Sc4InN5 in #87 / PBE / unit cell volume 236.8 Å³ / number of atoms in the cell 20
Th3Hg2C in #59 / r²SCAN / unit cell volume (Z = 2) 302.6 Å³